DFT results

MACE-MPA-0 (machine-learned potential) run on NiMgO2 [No. 141] (remark: not the ground state) finished: cell volume V (Z = 4) = 153.9 Å³
rVV10 run on CSe2 [P42/mnm] finished: cell volume V (6 atoms) = 177.0 Å³
r2SCAN meta-GGA run on SnNiPdTi [No. 216] finished: cell volume V = 245.4 Å³, number of atoms in the cell = 16
PBEsol0+SOC run on Hg2Mg2STe3 [No. 25] finished: cell volume V = 244.0 Å³, number of formula units Z = 1, volume per atom = 30.50 Å³
BLYP run on NiLa3 [No. 62] finished: cell volume V (Z = 4) = 522.2 Å³
GFN1-xTB (tight binding) run on Al4AsP3 [No. 215] finished: cell volume V = 171.4 Å³, number of formula units Z = 1
r2SCAN meta-GGA run on Ga5Zn2Mg [No. 71] finished: cell volume V (Z = 2) = 285.8 Å³
DFT (PBEsol) run on AuRbS2 [No. 63] finished: cell volume V (Z = 4) = 538.2 Å³
HSEsol run on HgAgRbTe2 [No. 119] finished: cell volume V = 313.0 Å³, number of formula units Z = 2, volume per atom = 31.30 Å³
DFT (PBE) run on cubic ZrN finished: cell volume V = 97.06 Å³, number of formula units Z = 4
r²SCAN+rVV10 run on Bi2TaTi [No. 100] finished: cell volume V (72 atoms) = 1631 Å³
r2SCAN meta-GGA run on In3Fe2Mn [No. 123] finished: cell volume V = 103.8 Å³, number of formula units Z = 1
DFT-LDA run on Sb4TeSe3Br4 [No. 156] finished: cell volume V (Z = 1) = 347.9 Å³, volume per atom = 28.99 Å³
rev-vdW-DF2 run on W3VS4Te4 [No. 6] finished: cell volume V (Z = 1) = 260.9 Å³
HSE06 hybrid DFT run on Mg3Se2S [No. 6] finished: cell volume V = 299.9 Å³, number of formula units Z = 2
DFT (PBE) run on NbCsCl6 [No. 163] finished: cell volume V (Z = 2) = 664.0 Å³, volume per atom = 41.50 Å³
r2SCAN meta-GGA run on Zn4Er3Si4 [No. 42] finished: cell volume V = 818.8 Å³, number of formula units Z = 4
r2SCAN meta-GGA run on Co5Ir3 [C2/c] finished: cell volume V = 392.0 Å³, number of formula units Z = 4
DFT (PBEsol) run on In4PdPt2 [No. 166] finished: cell volume V (hexagonal axes, 21 atoms) = 435.8 Å³
r2SCAN meta-GGA run on MgBa2H6 [No. 225] finished: cell volume V (Z = 4) = 529.3 Å³
PET-OMat-S (machine-learned potential) run on ZnSe finished: cell volume V (8 atoms) = 189.1 Å³
DFT (PBE) run on YAlO3 [R-3c] finished: cell volume V (hexagonal axes) = 311.7 Å³, number of formula units Z = 6, volume per atom = 10.39 Å³
r2SCAN meta-GGA run on GaCu2Li7 [No. 74] finished: cell volume V = 595.2 Å³, number of atoms in the cell = 40
PBE+D3(BJ)-ATM run on NbO2 [No. 141] finished: cell volume V = 141.7 Å³, number of atoms in the cell = 12